Crystal, Symmetry, Method, Total spin moment [μB per formula unit]
RuB4, Pmmn, DFT (r2SCAN), 0.00
ZnHfN2, P3m1, DFT (r2SCAN), 0.00